Simulation summary

r2SCAN+rVV10 gives Pd2Te (I4/mmm) a unit-cell volume (Z = 2) of 105.6 Å³ and a volume per atom of 17.60 Å³.
PBEsol gives PtRu7W2 (P3m1) a volume of the unit cell (Z = 1) of 139.8 Å³.
PBE predicts that Ni3MnH (Pm-3m) has a unit cell volume of 47.95 Å³ and a number of atoms in the cell of 5.
r2SCAN gives ZrCaN2 (R-3m) a unit cell volume (hexagonal axes, Z = 3) of 159.4 Å³.
PBEsol gives Co4NiMgO8 (F-43m) a conventional cell volume (Z = 4) of 516.5 Å³.
PET-MAD-S 1.6 (machine-learned potential) predicts that ordered LiTa0.5Nb0.5O3 (R-3) has a unit-cell volume (hexagonal axes, 30 atoms) of 317.0 Å³.
r2SCAN+SOC gives TaMo3 (Immm) a unit-cell volume (Z = 2) of 128.9 Å³ and a volume per atom of 16.12 Å³.
PBE gives GaTbF6 (Fm-3m) a cell volume V of 558.7 Å³ and a number of atoms in the cell of 32.
PBEsol predicts that δ-TiH2 (Fm-3m) has a unit cell volume (Z = 4) of 83.81 Å³.
PBE predicts that CuMgP (Pnma) has a unit cell volume of 179.9 Å³ and a number of atoms in the cell of 12.
PBEsol predicts that In3PAsSb (Cm) has a volume of the conventional unit cell of 700.7 Å³ and a number of atoms in the cell of 24.
WC gives Au3Sr2BaO6 (C2/m) a volume of the unit cell of 486.4 Å³ and a number of formula units Z of 2.
r2SCAN gives Mn6RhPt (P4/mmm) a cell volume (Z = 1) of 113.5 Å³ and a volume per atom of 14.19 Å³.
vdW-DF2 gives HgCdSe2 (R3m) a volume of the conventional unit cell (hexagonal axes) of 796.9 Å³ and a number of formula units Z of 6.
r2SCAN+rVV10 predicts that MnGdO3 (Pnma) has a volume of the conventional unit cell (20 atoms) of 229.2 Å³.
PBEsol gives SnBa2As2 (Cmc2_1) a volume of the unit cell of 635.8 Å³, a number of atoms in the cell of 20 and a volume per atom of 31.79 Å³.